Computed values

AlZr4N3 (space group P6_3/mmc, #194) by DFT (r2SCAN) -> cell volume 227.5 Å³, number of atoms in the cell 16, volume per atom 14.22 Å³